Calculated properties

DFT (r2SCAN) gives the (010) surface plane of GaNTi3 [Cmcm, no. 63] (terminated by 2 Ga over 2 Ti) a work function of 4.30 eV.
optB86b-vdW gives Al2Ge2KNa [P4mm, no. 99] a bulk modulus of 29 GPa.
SOGGA predicts that Ag4GePbS6 [Cm, no. 8] (under an applied pressure of 8 GPa) has a volume of 17.8 Å³/atom.
DFT (r2SCAN) predicts that B3BaLiS6 [Cc, no. 9] has an elastic constant (C11) of 57.7 GPa, an elastic constant (C12) of 19.1 GPa, an elastic constant (C13) of 15.1 GPa, an elastic constant (C22) of 55.3 GPa, an elastic constant (C23) of 13.2 GPa and an elastic constant (C33) of 22.0 GPa.
r2SCAN+rVV10 predicts that Sr2CuO2Br2 [I4/mmm] has a net moment of 0.00 μB/atom.
DFT (r2SCAN) gives the (11-20) surface plane of Pd4Y3 [R-3, no. 148] (terminated by a half layer of Pd over Y) a tensile surface stress averaged over directions of 1.0 N/m.
DFT (r2SCAN) predicts that Cu2NiPt3 [P4/mmm, no. 123] has a field gradient Vzz (Ni) of 2.68 ×10²¹ V/m², a field gradient's asymmetry (Ni) of 0.00, a quadrupole coupling size (Ni) of 10.5 MHz, a highest NQR line (Ni) of 5.24 MHz, a field gradient Vzz (Cu) of -0.53 ×10²¹ V/m² and a field gradient's asymmetry (Cu) of 0.00.
r2SCAN+U gives F12Rb5Ti2 [P1, no. 1] a magnetisation of 0.032 T.
r2SCAN+rVV10 gives AsP2Sr3 [P-62m, no. 189] a density of 3.82 g/cm³, an energy above competing phases of 10 meV/atom and a cohesive energy of 3.93 eV/atom.
DFT (r2SCAN) predicts that Y2RhIr4Ge3 [P-4m2] has a shear modulus of 55.2 GPa, a Young's modulus of 151 GPa, a Poisson ratio of 0.36, a density of 11.9 g/cm³, a hydrostatic bulk modulus of 182 GPa and a universal anisotropy index of 0.15.
HSE06 with spin–orbit coupling predicts that free carriers (electrons) in KOTl [C2/m, no. 12] has a Seebeck coefficient at 900 K (doping 1e+18 per cm³) of -585 μV/K, a Seebeck coefficient at 900 K (doping 1e+19 per cm³) of -388 μV/K, a Seebeck coefficient at 900 K (doping 1e+20 per cm³) of -199 μV/K and a Seebeck coefficient at 900 K (doping 1e+21 per cm³) of -62 μV/K.
DFT (r2SCAN) gives Al11NO15 [P1, no. 1] a powder d of 0.14 pm/V, a largest d with pump and harmonic polarised alike of 0.23 pm/V and a Miller ratio of 0.015 pm/V.